| Compound | Space group | System | Theory | Result | lab value |
|---|---|---|---|---|---|
| α-zinc phosphide (Zn3P2) | No. 137 | - | r2SCAN | isochoric heat capacity (50 K) 42.0 J/(mol K); isochoric heat capacity (100 K) 74.0 J/(mol K); isochoric heat capacity (200 K) 104.5 J/(mol K); isochoric heat capacity (298 K) 114.5 J/(mol K); isochoric heat capacity (600 K) 122.0 J/(mol K); isochoric heat capacity (1000 K) 123.5 J/(mol K) | heat capacity = 120.2 J/(mol K) (300 K) |
| Au4Ca5 | No. 14 | - | r2SCAN | energy above hull 0.0 meV/atom; cohesive energy 3.47 eV/atom; states at Fermi level 0.50 per eV per atom; unenhanced Sommerfeld coefficient 10.62 mJ/(mol K²); density 6.96 g/cm³; formation energy with spin-orbit coupling -0.806 eV/atom | - |
| ZrSe | No. 129 | - | PET-OMAD-S (machine-learned potential) | lowest optical phonon at the zone centre (negative if imaginary) 75.04 cm⁻¹; mean linear thermal expansion coefficient at 300 K 16.68 10⁻⁶/K; mean Grüneisen parameter at 300 K 1.563; heat capacity at constant pressure at 300 K 48.60 J/(mol K); entropy at 298.15 K 69.28 J/(mol K) | - |
| GaRuSc2 | No. 123 | - | r2SCAN | energy above hull 0.0 meV/atom; cohesive energy 5.00 eV/atom; states at Fermi level 0.38 per eV per atom; unenhanced Sommerfeld coefficient 3.64 mJ/(mol K²); density 6.17 g/cm³ | - |
| AgB | No. 166 | - | PBEsol | mean linear thermal expansion coefficient at 300 K 13.62 10⁻⁶/K; mean Grüneisen parameter at 300 K 2.063; heat capacity at constant pressure at 300 K 41.98 J/(mol K); entropy at 298.15 K 56.98 J/(mol K) | - |
| Rh9CrMg2 | No. 123 | - | r2SCAN | energy above hull 42 meV/atom; cohesive energy 4.84 eV/atom; states at Fermi level 0.91 per eV per atom; unenhanced Sommerfeld coefficient 25.7 mJ/(mol K²); density 10.17 g/cm³ | - |
| Ti3Se4 | No. 176 | - | r2SCAN | energy above hull 0.0 meV/atom; cohesive energy 4.82 eV/atom; states at Fermi level 0.38 per eV per atom; unenhanced Sommerfeld coefficient 6.30 mJ/(mol K²); density 5.00 g/cm³ | - |
| Ba2AgGeSi2 | Fmmm | - | r2SCAN | energy above hull 4 meV/atom; cohesive energy 3.91 eV/atom; states at Fermi level 0.17 per eV per atom; unenhanced Sommerfeld coefficient 2.40 mJ/(mol K²); density 5.21 g/cm³ | - |
| CoSmGe | - | (100) film, about 11 Å thick, with Sn for the outermost Ge | PBEsol+DMFT | electronic heat capacity coefficient γ 4.032 mJ/(mol K²) | - |
| AgGe3Te4 | No. 6 | - | r2SCAN+rVV10 | energy above hull 27 meV/atom; cohesive energy 3.21 eV/atom; states at Fermi level 0.34 per eV per atom; unenhanced Sommerfeld coefficient 6.48 mJ/(mol K²); density 6.75 g/cm³; formation energy with spin-orbit coupling -0.036 eV/atom | - |
| Ti15PtO32 | No. 115 | - | r2SCAN, harmonic, at constant volume | harmonic heat capacity at 298 K by r2SCAN 883 J/(mol K) | - |
| Sn4Pt4Ba3 | No. 217 | - | r2SCAN | energy above hull 98 meV/atom; cohesive energy 4.63 eV/atom; states at Fermi level 0.74 per eV per atom; unenhanced Sommerfeld coefficient 19.1 mJ/(mol K²); density 9.18 g/cm³; formation energy with spin-orbit coupling -0.798 eV/atom | - |
| Sr2AgGa3 | Pmm2 | - | r2SCAN | energy above hull 41 meV/atom; cohesive energy 2.98 eV/atom; states at Fermi level 0.29 per eV per atom; unenhanced Sommerfeld coefficient 4.14 mJ/(mol K²); density 5.25 g/cm³ | - |
| Ni3Pt2 | No. 6 | - | PBEsol+DMFT | electronic heat capacity coefficient γ 56.45 mJ/(mol K²) | - |
| CuPdCo4 | No. 174 | +0.8% uniaxial strain along [11-20] | PBEsol+DMFT | electronic heat capacity coefficient γ 169.32 mJ/(mol K²) | - |
| InBiTeO6 | No. 163 | - | r2SCAN | isochoric heat capacity (50 K) 36.9 J/(mol K); isochoric heat capacity (100 K) 77.4 J/(mol K); isochoric heat capacity (200 K) 138.6 J/(mol K); isochoric heat capacity (298 K) 173.7 J/(mol K); isochoric heat capacity (600 K) 208.8 J/(mol K); isochoric heat capacity (1000 K) 218.7 J/(mol K) | - |